Calculated properties

According to MACE-MPA-0+D3(BJ) (machine-learned potential), ordered HfS0.5Se1.5 (space group P3m1, #156) has a cell volume V of 139.9 Å³ and a number of atoms in the cell of 6.